1. NbRhSn half-Heusler, electron carriers: r2SCAN + spin-orbit coupling (remark: The undoped crystal's own electrons and holes change the coefficient by 10 μV/K or more up to 10¹⁸ per cm³ at 900 K, and the second set's often at heavier doping and lower temperature too. Those values hang on the gap, and on giving electrons and holes the same relaxation time. HSE06 gives these bands a gap of 1.28 eV) 300 K Seebeck coefficient when doped to 1e+18 carriers per cubic centimeter -434 μV K⁻¹, 300 K Seebeck coefficient when doped to 1e+19 carriers per cubic centimeter -241 μV K⁻¹, 300 K Seebeck coefficient when doped to 1e+20 carriers per cubic centimeter -88 μV K⁻¹, 300 K Seebeck coefficient when doped to 1e+21 carriers per cubic centimeter -26 μV K⁻¹
2. Ba2GaGeN [P21/m], electrons: r2SCAN + spin-orbit coupling (remark: The undoped crystal's own electrons and holes change the coefficient by 10 μV/K or more up to 10¹⁹ per cm³ at 300 K, up to 10²⁰ at 600 K and up to 10²⁰ at 900 K, and the second set's often at heavier doping and lower temperature too. Those values, of which some even have their sign reversed, hang on the gap, and on giving electrons and holes the same relaxation time. r2SCAN usually makes a gap too narrow. HSE06 gives these bands a gap of 0.37 eV) 300 K Seebeck coefficient when doped to 1e+18 carriers per cubic centimeter 71 μV K⁻¹, 300 K Seebeck coefficient when doped to 1e+19 carriers per cubic centimeter -207 μV K⁻¹, 300 K Seebeck coefficient when doped to 1e+20 carriers per cubic centimeter -118 μV K⁻¹, 300 K Seebeck coefficient when doped to 1e+21 carriers per cubic centimeter -29 μV K⁻¹